## BiPO4 in Pmn21
r²SCAN shifted to the HSE06 gap with spin–orbit coupling results
long-wavelength index of refraction: 2.02
high-frequency dielectric constant: 4.08
n(589 nm): 2.09
Δn (long-wavelength limit): 0.008
optical birefringence at 589 nm: 0.016
V_d: 20

## HoAgSe2 in I4_1md
r²SCAN shifted to the HSE06 gap results
long-wavelength index of refraction: 2.74
high-frequency dielectric constant: 7.53
n(589 nm): 3.03
Δn (long-wavelength limit): 0.118
optical birefringence at 589 nm: 0.161
lowest photon energy with direct absorption coefficient α_dir ≥ 1 μm⁻¹: 2.62 eV

## BaFe2Nb4O14 in P-1
r²SCAN+U shifted to the HSE06 gap results
long-wavelength index of refraction: 1.91
high-frequency dielectric constant: 3.64
n(589 nm): 1.96
Δn (long-wavelength limit): 0.058
optical birefringence at 589 nm: 0.065
V_d: 25

## TlO(OH) in Pmn2_1
r²SCAN shifted to the HSE06 gap results
long-wavelength index of refraction: 2.31
high-frequency dielectric constant: 5.33
n(589 nm): 2.43
Δn (long-wavelength limit): 0.073
optical birefringence at 589 nm: 0.105
lowest photon energy with direct absorption coefficient α_dir ≥ 1 μm⁻¹: 1.19 eV